DFT results

Crystal & Space group & System & Theory & Directionally averaged HSE06 κ$_L$ at 300 K [W/(m K)] & Lattice thermal conductivity along the least conductive direction at 300 K (BTE, HSE06) [W/(m K)] & Highest-to-lowest directional ratio of lattice thermal conductivity κ$_l$ at 300 K obtained by solving the BTE with HSE06 & HSE06-BTE average phonon linewidth normalized by frequency at 300 K [%] & HSE06 BTE fraction of phonon thermal conductivity arising from intermode tunneling at 300 K [%] \\
\hline
InCuSeS & #9 & temperature: 300 & Boltzmann equation in the hybrid HSE06 & 6.01 & 5.41 & 1.22 & 3.09 & 1.65 \\
rock-salt YN & - & temperature: 300 & Boltzmann equation in the hybrid HSE06 & 21.3 & 21.26 & 1.00 & 1.76 & 0.75 \\
delafossite CuGaO2 & R-3m & temperature: 300 & Boltzmann equation in the hybrid HSE06 & 30.9 & 24.20 & 1.83 & 1.53 & 0.52 \\